| formula | space group | case | theory | remark | result |
|---|---|---|---|---|---|
| PtSe2 | - | sheet, two layers, parallel, Se over Pt | DFT-LDA | - | binding energy per unit area between the two layers 0.197 J m-2 |
| Mg2ZnGa2 | P4/mbm | - | r²SCAN | - | photon-energy span of the hyperbolic band 0.00 eV; C* 7; L* 89; a* value -5; b* value -5; minimum ħω_p over polarizations 6.88 eV |
| Cl5F2KMo2 | No. 5 | - | HSE | - | computed min. direct gap 3.72 eV |
| Pt2Si | I4/mmm | - | PBEsol with the coupling to phonons | - | linear specific heat coefficient 2.21 mJ/(mol K²) |
| AsBrSn | No. 156 | - | r2SCAN+rVV10 with independent particles and r2SCAN+rVV10's gap, where absorption reaches 1 per μm | - | threshold energy hν for an absorption coefficient of 1 per micron 1.53 eV |
| S2SbSe2Ta | No. 187 | neutral Sb-on-Se antisite defect, relative to the pure elements, supercell of 24 atoms | PET-OMat-S (machine-learned potential) | doubtful: it includes the strain energy of another functional's geometry | formation enthalpy 1.42 eV |
| RbKPb2S3 | Cc | - | r2SCAN+rVV10 | - | shear modulus G 7 GPa; Young's modulus of elasticity 18 GPa |
| AlAs4GaIn2 | No. 111 | lattice parameters set to In2GaAlSb4 values | GGA-PBEsol | - | mean nearest-neighbour distance 2.706 angstrom; ⟨dNN⟩ (As site, 4-fold coordination) 2.741 angstrom |